First-principles data

Formula  Space group  Case  Functional  Surface electron affinity χ [eV]
monoclinic ZrTi₂Sn₂Se₁₀  C2/m, no. 12  2D sheet, 2 layers thick  r2SCAN  5.48
rhombohedral Ba₄HfRu₃O₁₂  R3̄m, no. 166  (0001) slab, top layer Ru, then Ba, from the bulk band edges  r2SCAN  3.81
tetragonal ZnTiN₂  I4̄2d, no. 122  (101) slab, top layer half a layer of N, then Zn, from the bulk band edges  HSE06  3.95
orthorhombic Cs₂WS₄  Pnma, no. 62  (100) slab, top layer CsS₂, then S, half a layer of W and CsS, from the bulk band edges  HSE06  3.21
AgCoF6  P-1  (12-1) surface, ending in 0.5 F (out of AgCoF2) over 0.5 F (out of 2 F), 0.5 F (out of 2 F), half a plane of AgCoF2, 1.5 F (out of 2 F), 1.5 F (out of 2 F), AgCoF1.5 (out of AgCoF2) and 2 F, from the bulk band edges  r2SCAN+U+rVV10  8.74
hexagonal Ba₂InAlO₅  P6₃/mmc, no. 194  (0001) slab, top layer Al, then 3 O, from the bulk band edges  r2SCAN  2.23
Ca4Sb2S  I-42d  (101) surface, ending in half a plane of Sb over Ca, from the bulk band edges  HSE06  2.23
monoclinic Sr₂MgTeO₆  C2/m, no. 12  (001) slab, top layer half a layer of Mg, then O, from the bulk band edges  HSE06  0.76